Calculated properties

Ag₂MgSnTe₄ (I4̄) | r2SCAN with spin–orbit coupling | spin-orbit split-off energy: 0.63 eV | spin splitting ΔEVB: 2 meV | α (VB spin splitting): 0.17 eV Å | conduction band spin-splitting energy: 0.00 meV | CB spin-splitting coefficient α: 0.09 eV Å
Li₃YSc₂Se₆ (C2/m) | r2SCAN with spin–orbit coupling | spin-orbit split-off energy: 0.42 eV | spin splitting ΔEVB: 0.00 meV | α (VB spin splitting): 0.00 eV Å | conduction band spin-splitting energy: 0.00 meV | CB spin-splitting coefficient α: 0.00 eV Å
LiBaSb (P6₃/mmc) | r2SCAN with spin–orbit coupling | spin-orbit split-off energy: 0.60 eV | spin splitting ΔEVB: 0.00 meV | α (VB spin splitting): 0.00 eV Å | conduction band spin-splitting energy: 0.00 meV | CB spin-splitting coefficient α: 0.00 eV Å
Sr₂MgAsP (Cmc2₁) | r2SCAN with spin–orbit coupling | spin-orbit split-off energy: 0.11 eV | spin splitting ΔEVB: 6 meV | α (VB spin splitting): 0.31 eV Å | conduction band spin-splitting energy: 0.00 meV
strontium hexafluorotitanate (Fm3̄m) | r2SCAN with spin–orbit coupling | spin-orbit split-off energy: 0.032 eV | spin splitting ΔEVB: 0.00 meV | α (VB spin splitting): 0.00 eV Å | ΔSO (conduction band): 0.037 eV | conduction band spin-splitting energy: 0.00 meV
CsRbBrCl (F4̄3m) | r2SCAN with spin–orbit coupling | spin-orbit split-off energy: 0.27 eV | spin splitting ΔEVB: 0.00 meV | conduction band spin-splitting energy: 0.00 meV
KBaRhH₆ (F4̄3m) | r2SCAN with spin–orbit coupling | spin-orbit split-off energy: 0.19 eV | spin splitting ΔEVB: 0.00 meV | conduction band spin-splitting energy: 0.00 meV
Sr₃SbAs (Pmmn) | r2SCAN with spin–orbit coupling | spin-orbit split-off energy: 0.22 eV | spin splitting ΔEVB: 0.00 meV | α (VB spin splitting): 0.00 eV Å | conduction band spin-splitting energy: 0.00 meV | CB spin-splitting coefficient α: 0.00 eV Å
YZnPS (R3̄m) | r2SCAN with spin–orbit coupling | spin-orbit split-off energy: 0.061 eV | spin splitting ΔEVB: 0.00 meV | α (VB spin splitting): 0.00 eV Å | conduction band spin-splitting energy: 0.00 meV | CB spin-splitting coefficient α: 0.00 eV Å
K₂MgSiTe₄ (I4̄2m) | r2SCAN with spin–orbit coupling | spin-orbit split-off energy: 0.45 eV | spin splitting ΔEVB: 0.00 meV | conduction band spin-splitting energy: 0.00 meV
Ca₆Sn₂NCl (Fm3̄m) | r2SCAN with spin–orbit coupling | spin-orbit split-off energy: 0.37 eV | spin splitting ΔEVB: 0.00 meV | α (VB spin splitting): 0.00 eV Å | conduction band spin-splitting energy: 0.00 meV | CB spin-splitting coefficient α: 0.00 eV Å
Cu₂CdI₃Br (Cm) | r2SCAN with spin–orbit coupling | spin-orbit split-off energy: 0.29 eV | spin splitting ΔEVB: 4 meV | α (VB spin splitting): 0.13 eV Å | conduction band spin-splitting energy: 0.00 meV | CB spin-splitting coefficient α: 0.14 eV Å